We ran r2SCAN+U on Ag2FeGaO4 in P-3m1 and found that its vibrational entropy at 50 K is 16.0 J/(mol K), its vibrational entropy at 100 K is 52.0 J/(mol K), its vibrational entropy at 200 K is 122.4 J/(mol K), its vibrational entropy at 298 K is 180.8 J/(mol K), its vibrational entropy at 600 K is 304.0 J/(mol K) and its vibrational entropy at 1000 K is 401.6 J/(mol K).
When langasite-type Ba3Fe3NbSi2O14 is calculated with r2SCAN+U, the vibrational entropy at 50 K is 46 J/(mol K), the vibrational entropy at 100 K is 147 J/(mol K), the vibrational entropy at 200 K is 338 J/(mol K), the vibrational entropy at 298 K is 492 J/(mol K), the vibrational entropy at 600 K is 830 J/(mol K) and the vibrational entropy at 1000 K is 1106 J/(mol K).
When KHoBeF6 in P2_1/m is calculated with r2SCAN, the vibrational entropy at 50 K is 18.9 J/(mol K), the vibrational entropy at 100 K is 64.8 J/(mol K), the vibrational entropy at 200 K is 151.2 J/(mol K), the vibrational entropy at 298 K is 217.8 J/(mol K), the vibrational entropy at 600 K is 356.4 J/(mol K) and the vibrational entropy at 1000 K is 466.2 J/(mol K).
We ran r2SCAN on MoMn2P12 in C2/c and found that its vibrational entropy at 50 K is 4 J/(mol K), its vibrational entropy at 100 K is 39 J/(mol K), its vibrational entropy at 200 K is 154 J/(mol K), its vibrational entropy at 298 K is 264 J/(mol K), its vibrational entropy at 600 K is 495 J/(mol K) and its vibrational entropy at 1000 K is 680 J/(mol K).